Simulation summary

DFT (r2SCAN) predicts that orthorhombic K$_2$Rb$_2$SeS (Pmn2$_1$, #31) ((010)-plane biaxial strain: +1%, cell clamped out of plane) has a static dielectric constant ε$_0$ of 8.4.
r²SCAN and r²SCAN+rVV10 predicts that orthorhombic BiAuNa$_2$ (Cmcm, #63) has a static dielectric constant ε$_0$ of 26.1.
DFT (r2SCAN) predicts that davemaoite (calcium metasilicate) (Pm$\bar{3}$m, #221) (uniaxial [001] strain of +1%) has a static dielectric constant ε$_0$ of 20.6. Measurements on unstrained CaSiO3 (wollastonite, P-1) find a static permittivity of 6.6 (ceramic, at 1 MHz).
DFT (r2SCAN) gives BaGeSi3O9 (P-6c2) a static dielectric constant ε$_0$ of 7.9.
r²SCAN+U and HSE06 gives Cr2F7 (Imma) a static dielectric constant ε$_0$ of 5.4.
r²SCAN and r²SCAN+rVV10 predicts that orthorhombic ZnCaBaSb$_2$ (Cmc2$_1$, #36) has a static dielectric constant ε$_0$ of 18.3.
DFT (PBEsol) predicts that AgCd2AlTe4 (I-42m) (remark: doubtful) has a static dielectric constant ε$_0$ of 11.5.
r²SCAN+D4 predicts that triclinic C$_8$H$_6$I$_4$ (P$\bar{1}$, #2) has a static dielectric constant ε$_0$ of 4.1.
DFT (PBEsol) gives rhombohedral Zn$_2$CdBe$_2$S$_5$ (R3m, #160) (fixed Be$_2$CdZn$_2$Se$_5$ cell) a static dielectric constant ε$_0$ of 11.3.
DFT (PBEsol) gives orthorhombic AgYSrSe$_3$ (Cmcm, #63) a static dielectric constant ε$_0$ of 18.1.
DFT (r2SCAN) gives triclinic Ti$_3$MgLa$_2$Ca$_2$O$_{12}$ (P1, #1) a static dielectric constant ε$_0$ of 113.0. When La0.5Ca0.5Mg0.25Ti0.75O3 (alloy) is measured, the static permittivity is 43 (ceramic, at 5.5 GHz).
DFT (r2SCAN) gives half-Heusler RuVSb (F$\bar{4}$3m, #216) a static dielectric constant ε$_0$ of 48.6.